Computed values

We ran MACE-MPA-0 (machine-learned potential) on Cd3AsCl2Br (Pm, monoclinic) and found that its bulk elastic modulus is 17 GPa. When SnCuTm (P63/mmc, hexagonal) is calculated with r2SCAN meta-GGA, the bulk elastic modulus is 85 GPa.